## orthorhombic CsHoCdTe3 (Cmcm)
r2SCAN+rVV10 results
hole mass (along a): 0.21 m_e
hole mass (along c): 1.0 m_e
hole mass (along b): 2.3 m_e

## monoclinic LaAgSnTe3 (P21/m)
r2SCAN+rVV10 results
hole mass (along b): 0.20 m_e
hole mass (at 10° from a): 0.34 m_e
hole mass (at 10° from the normal to the ab plane): 1.7 m_e

## Fr3OsH7 (Fmm2)
r2SCAN meta-GGA results
hole mass (along b): 7.6 m_e
hole mass (along a): 11 m_e
hole mass (along c): 12 m_e

## triclinic Al(NH3)3Cl3 (P-1)
r2SCAN+rVV10 results
hole mass (at 26° from [01−1]): 3.0 m_e
hole mass (at 15° from [1−1−1]): 7.7 m_e
hole mass (at 26° from [111]): 30 m_e

## monoclinic SbAs3Se6 (P21/m)
r2SCAN+rVV10 results
hole mass (along b): 0.35 m_e
hole mass (at 5° from a): 0.70 m_e
hole mass (at 5° from the normal to the ab plane): 7.0 m_e

## orthorhombic YBiRu2O7 (Imma)
r2SCAN meta-GGA results
hole mass (along c): 2.7 m_e
hole mass (along a): 2.7 m_e
hole mass (along b): 5.5 m_e

## orthorhombic Na3CoO4 (Fmm2)
r2SCAN+U results
hole mass (along a): 3.6 m_e
hole mass (along c): 17 m_e

## monoclinic CaAsO2Cl (P21/m)
r2SCAN meta-GGA results
hole mass (at 2° from [101]): 1.2 m_e
hole mass (along b): 1.5 m_e
hole mass (at 7° from [10−1]): 4.8 m_e

## Ag2Zn(CO3)2 (C2/m)
r2SCAN meta-GGA results
hole mass (along b): 1.2 m_e
hole mass (at 6° from a): 2.6 m_e
hole mass (at 6° from the normal to the ab plane): 21 m_e

## rhombohedral BiMgIn2O6 (R3)
r2SCAN meta-GGA results
hole mass (in the ab plane): 7.5 m_e
hole mass (along c): 31 m_e

## tetragonal Y2CrO6 (I-42m)
r2SCAN meta-GGA results
hole mass (in the ab plane): 2.2 m_e

## tetragonal Sr2BiTaO6 (P4mm)
r2SCAN meta-GGA results
hole mass (in the ab plane): 7.4 m_e
hole mass (along c): 0.16 m_e

## CrSb2S4Br (C2/m)
r2SCAN+rVV10 results
hole mass (along b): 0.40 m_e
hole mass (at 10° from the normal to the ab plane): 1.3 m_e
hole mass (at 10° from a): 3.1 m_e

## tetragonal MnSn2Cl6 (P42/mnm)
r2SCAN+U+rVV10 results
hole mass (in the ab plane): 3.3 m_e
hole mass (along c): 1.0 m_e

## monoclinic Ag2Ge3Br8 (C2/m)
r2SCAN+rVV10 results
hole mass (at 4° from a): 0.60 m_e
hole mass (along b): 0.68 m_e
hole mass (at 4° from the normal to the ab plane): 1.6 m_e

## monoclinic AuAlTe2 (Cc)
r2SCAN+rVV10 results
hole mass (at 4° from a): 0.17 m_e
hole mass (along b): 0.50 m_e
hole mass (at 4° from the normal to the ab plane): 1.6 m_e

## orthorhombic Pr2Ti3O8Cl2 (Pbcn)
r2SCAN meta-GGA results
hole mass (along a): 1.1 m_e
hole mass (along c): 2.8 m_e
hole mass (along b): 12 m_e

## K3IO5 (P4/nmm)
r2SCAN meta-GGA results
hole mass (in the ab plane): 3.3 m_e

## hexagonal Ba3Mn2ZrO9 (P63/mmc)
r2SCAN+U results
hole mass (in the ab plane): 1.9 m_e
hole mass (along c): 3.0 m_e

## C12H17IO3 (P21)
r2SCAN+rVV10 results
hole mass (along b): 2.1 m_e
hole mass (at 20° from a): 3.0 m_e
hole mass (at 3° from [101]): 6.2 m_e

## monoclinic MgCd2TeO6 (P21/c)
r2SCAN meta-GGA results
hole mass (at 13° from a): 1.9 m_e
hole mass (along b): 2.9 m_e
hole mass (at 13° from the normal to the ab plane): 5.2 m_e

## orthorhombic Cs2FeTe2 (Ibam)
r2SCAN+rVV10 results
hole mass (along a): 19 m_e
hole mass (along c): 21 m_e

## monoclinic CsRbGeS3 (C2/m)
r2SCAN+rVV10 results
hole mass (along b): 2.9 m_e
hole mass (at 5° from the normal to the bc plane): 4.6 m_e
hole mass (at 5° from c): 4.8 m_e

## GeSeF (C2/m)
r2SCAN+rVV10 results
hole mass (at 4° from the normal to the bc plane): 0.44 m_e
hole mass (at 4° from c): 1.4 m_e
hole mass (along b): 2.2 m_e

## trigonal TlAgZnF6 (P-31c)
r2SCAN meta-GGA results
hole mass (in the ab plane): 5.2 m_e
hole mass (along c): 4.9 m_e

## triclinic C14H16N2O5S (P-1)
r2SCAN+rVV10 results
hole mass (along a): 0.68 m_e

## Mg(VO)2(PO4)2 (C2/m)
r2SCAN+U results
hole mass (along b): 18 m_e

## rhombohedral cobalt orthotellurate (R3)
r2SCAN+U results
hole mass (in the ab plane): 4.3 m_e
hole mass (along c): 4.8 m_e

## trigonal Rb3PbMg2Cl9 (P-3m1)
r2SCAN+rVV10 results
hole mass (in the ab plane): 1.8 m_e

## PaP2O6F2 (P-3m1)
r2SCAN+rVV10 results
hole mass (along c): 24 m_e

## monoclinic Cu2HgI2Cl2 (P2)
r2SCAN+rVV10 results
hole mass (at 5° from the normal to the bc plane): 1.6 m_e
hole mass (along b): 2.8 m_e
hole mass (at 5° from c): 5.0 m_e

## Ca2SiO4 (C2/c)
r2SCAN meta-GGA results
hole mass (at 11° from a): 2.6 m_e
hole mass (along b): 5.7 m_e
hole mass (at 11° from the normal to the ab plane): 6.4 m_e